First-principles data

[SevenNet-0 (machine-learned potential)] intermetallic ScAgZn6 (P4/mmm, no. 123) (remark: doubtful: it relaxed to a cell whose proportions differ from the given one's by over 8%): cell volume (Z = 1) = 129.6 Å³, volume per atom = 16.19 Å³
[r2SCAN+D3(BJ)] C2Cl4N3Bi (Cmcm, no. 63): cell volume (Z = 4) = 813.6 Å³, volume per atom = 20.34 Å³
[r2SCAN+rVV10] calcium tin sulfide (CaSn2S2) (P-3m1, no. 164): cell volume (Z = 1) = 147.6 Å³
[HSE06] CsIF4 (I4/mcm, no. 140): cell volume = 597.6 Å³, number of formula units Z = 4
[PBEsol] Na2LiWO3F3 (R3, no. 146): cell volume (hexagonal axes) = 375.9 Å³, number of atoms in the cell = 30, volume per atom = 12.53 Å³
[optB86b-vdW] Cs3TlTeS (Pmn21, no. 31): cell volume (12 atoms) = 481.8 Å³
[r2SCAN] Rb2SF4Cl2 (I4/m, no. 87): cell volume (Z = 2) = 435.0 Å³
[PBE] tantalum fluoride (Ta2F) (Fmmm, no. 69): cell volume (12 atoms) = 194.3 Å³
[r2SCAN+rVV10] nickel molybdenum fluoride (NiMoF6) (R-3, no. 148): cell volume (hexagonal axes) = 290.8 Å³, number of atoms in the cell = 24, volume per atom = 12.11 Å³
[r2SCAN+rVV10] K2SiAs2 (Ibam, no. 72): cell volume = 579.6 Å³, number of formula units Z = 4
[r2SCAN] stannite Cu2ZnGeS4 (I-42m): cell volume (16 atoms) = 296.3 Å³
[HSE06] Zr2As (I4/mmm): cell volume (Z = 4) = 234.2 Å³
[PET-OMat-S (machine-learned potential)] intermetallic ScHfZr2 (P4/mmm, no. 123): cell volume (Z = 1) = 92.23 Å³
[r2SCAN] titanium chromium aluminum carbide (Ti4Cr2AlC5) (P63/mmc, no. 194): cell volume (Z = 2) = 259.4 Å³, volume per atom = 10.81 Å³
[r2SCAN+U+rVV10] TlCu(CO3)(OH) (P63/m, no. 176): cell volume = 607.7 Å³, number of atoms in the cell = 48, volume per atom = 12.66 Å³
[r2SCAN+D3(BJ)-ATM] gold thallium indium oxide (Au3Tl2InO6) (C2/m, no. 12): cell volume (24 atoms) = 375.8 Å³